Calculated properties

LaPdBi2 in I4/mmm by r²SCAN+rVV10 => volume of the unit cell 432.2 Å³, number of atoms in the cell 16, volume per atom 27.01 Å³
LaFI₂ in P6₃/mmc, #194 by PBEsol+D3 => unit cell volume (Z = 2) 237.8 Å³, volume per atom 29.72 Å³